{"formula": "cubic AsNb6Sn", "sg": "Pm-3", "xc": "r²SCAN+rVV10", "density [g/cm³]": 8.84, "energy above competing phases [meV/atom]": 50, "cohesive energy [eV/atom]": 6.20, "states at Fermi level [per eV per atom]": 1.03}
{"formula": "tetragonal Au3Ca5", "sg": "I4/mcm", "xc": "r²SCAN+rVV10", "density [g/cm³]": 6.02, "energy above competing phases [meV/atom]": -4, "cohesive energy [eV/atom]": 3.49, "states at Fermi level [per eV per atom]": 0.55}